PuYO5 (space group C2/c, monoclinic) was studied in r2SCAN+U, where its total spin moment per formula unit equals 0.00 μB. Sc4Ge2N (space group I4/mmm) was studied in DFT (r2SCAN), where its total spin moment per formula unit equals 0.69 μB.